Simulation summary

At the TASK level, Ag6KNbNdO12Sc3 in P312, no. 149 (remark: 4f levels left out) shows a calculated energy difference ΔE_g between the smallest direct and fundamental band gaps in TASK of 0.03 eV. According to TASK, Cd2GeS4 in I-42m, no. 121 has a calculated energy difference ΔE_g between the smallest direct and fundamental band gaps in TASK of 0.15 eV.